Calculated properties

According to r2SCAN+rVV10, V2PdN (R-3m) has a conventional cell volume (hexagonal axes) of 138.8 Å³ and a number of atoms in the cell of 12.
At the DFT-PBEsol level, VTaMoC₃ (#156) shows a conventional cell volume (6 atoms) of 59.95 Å³.
According to DFT (r2SCAN), IrPb (#194) has a conventional cell volume of 84.04 Å³, a number of formula units Z of 2 and a volume per atom of 21.01 Å³.
According to DFT (r2SCAN), Sr₂TiZrO₆ (#123) has a conventional cell volume of 131.3 Å³ and a number of atoms in the cell of 10.
At the PET-OMAD-S (machine-learned potential) level, Nb₅WC₃N₃ (#156) shows a conventional cell volume (12 atoms) of 126.7 Å³.
At the DFT (r2SCAN) level, Nb5Sb (Cmmm) shows a conventional cell volume of 221.9 Å³ and a number of atoms in the cell of 12.
According to r2SCAN0, Sr₂₄Hf₅MoO₃₆ (#147) has a conventional cell volume of 1016 Å³ and a number of formula units Z of 1.
At the DFT (LDA) level, TaNbP₂ (#44) shows a conventional cell volume of 122.6 Å³, a number of formula units Z of 2 and a volume per atom of 15.32 Å³.
At the DFT (r2SCAN) level, Al₄SbBi₃ (#215) shows a conventional cell volume of 252.1 Å³ and a number of formula units Z of 1.
According to rVV10, C6H3Cl3 (C2/c) has a conventional cell volume (Z = 4) of 678.8 Å³.
According to DFT-PBE, Ba2LaNbO6 (C2/m) has a conventional cell volume (Z = 2) of 330.0 Å³ and a volume per atom of 16.50 Å³.
According to DFT-PBEsol, In₃PBi₂ (#123) has a conventional cell volume of 151.4 Å³, a number of formula units Z of 1 and a volume per atom of 25.24 Å³.